Calculations on Ti2CuZn8 (space group C2/m) with DFT (r2SCAN) yield a net magnetisation per formula unit of 0.00 μB. Calculations on CdI2-type CoO2 with DFT (r2SCAN) (remark: other calculations of this phase find no net moment) yield a magnetic moment of 1.00 μB per formula unit. Calculations on HfRuCoSi (space group F-43m) with hybrid DFT (HSE06) (remark: another spin order may be lower) yield a total spin moment per formula unit of 1.0 μB. With DFT (r2SCAN), we obtain for TaNi (space group Pm-3m) a magnetic moment of 0.8 μB/formula unit. With DFT (r2SCAN), we obtain for TaSb3O8 (space group Pc) a magnetic moment of 0.00 μB/formula unit. With r2SCAN+rVV10, we obtain for Ir3BSb (space group C2) a magnetic moment per formula unit of 0.00 μB. Calculations on CsCoO2 (space group P4/nmm) with LDA+U (remark: not the ground state; doubtful: it relaxed to a cell whose proportions differ from the given one's by over 8%) yield a magnetic moment per formula unit of 4.0 μB. Calculations on GdZnSi (space group P-6m2) with PBEsol+SOC yield a magnetic moment per formula unit of 7.19 μB. With DFT (r2SCAN), we obtain for Ni8Ir (space group I4/mmm) a magnetic moment of 7.23 μB/formula unit. With DFT (r2SCAN), we obtain for Ni3SnSbS2 (space group R-3m) a magnetic moment of 0.00 μB per formula unit. With r2SCAN+rVV10, we obtain for CuNi3Te8 (space group P-3m1) a magnetic moment per formula unit of 0.00 μB. With DFT (r2SCAN), we obtain for Ca4HfO6 (space group R-3c) a total spin moment per formula unit of 0.00 μB. Calculations on monoclinic Bi2O3 with DFT (r2SCAN) yield a total magnetic moment of 0.00 μB/formula unit. Calculations on MnZnSe2 (space group P-3m1) with DFT (PBE) (remark: another spin order may be lower) yield a total spin moment per formula unit of 4.97 μB. With DFT (r2SCAN), we obtain for Ta2MoH2 (space group Imm2) a net magnetic moment of 0.00 μB per formula unit. With r2SCAN+rVV10, we obtain for K3InPa2Te6 (space group C2/m) a total spin moment of 0.00 μB/formula unit. Calculations on SrBPO5 (space group P3121) with DFT (r2SCAN) yield a total spin moment per formula unit of 0.00 μB. With N12, we obtain for CsCl-type CoSi a total magnetic moment per formula unit of 0.47 μB. Calculations on ZrTi5Sb2 (space group P-4m2) with DFT (PBE) yield a net magnetic moment of 0.00 μB per formula unit. Calculations on IrCo2 (space group I4/mcm) with DFT (r2SCAN) (remark: another spin order may be lower) yield a M_tot of 4.63 μB per formula unit. With DFT (r2SCAN), we obtain for LiBaAlSb2 (space group I-4m2) a net magnetisation per formula unit of 0.00 μB. With r2SCAN+U, we obtain for CeTiO4 (space group I4_1/amd) a magnetic moment of 0.00 μB per formula unit. Calculations on Rb2MgSiSe4 (space group C2) with r2SCAN+rVV10 yield a magnetic moment of 0.00 μB/formula unit. With DFT (r2SCAN), we obtain for Pd5AgTe (space group P4/mmm) a total spin moment of 0.00 μB/formula unit. With DFT (r2SCAN), we obtain for Fr3Na(O2)4 (space group I-42m) a magnetic moment of 0.00 μB/formula unit. With DFT (r2SCAN), we obtain for Co2CrAl (space group Fm-3m) a net magnetisation per formula unit of 3.0 μB. With DFT (r2SCAN), we obtain for MnZn (space group Pm-3m) (remark: not the ground state) a total magnetic moment of 3.74 μB/formula unit. With r2SCAN+D4, we obtain for 1T-ZrSe2 a total spin moment of 0.00 μB/formula unit. With vdW-DF2, we obtain for CsCl-type HfRh a M_tot of 0.00 μB per formula unit. With RPBE, we obtain for BaNiF4 (space group Cmc2_1) (remark: other calculations of this phase find no net moment) a total magnetic moment of 2.00 μB per formula unit. Calculations on Sc2CSe (space group R-3m) with DFT (r2SCAN) yield a net magnetisation per formula unit of 0.00 μB. With HSE06+D3, we obtain for Y12In11GaS36 (space group Pm) a magnetic moment per formula unit of 0.00 μB.